[anisotropic Eliashberg theory in PBEsol] K₂Hg₇ (space group P3̄m1): superconducting transition temperature from anisotropic Eliashberg theory = 1.5 K
[anisotropic Eliashberg theory in PBEsol] Hf₂GeAs₃ (space group P4̄m2): superconducting transition temperature from anisotropic Eliashberg theory = 1.0 K
[anisotropic Eliashberg theory in PBEsol] FeSi-type PtAl: superconducting transition temperature from anisotropic Eliashberg theory = 0.0 K
[anisotropic Eliashberg theory in PBEsol] IrGaGe (space group Cm): superconducting transition temperature from anisotropic Eliashberg theory = 1.5 K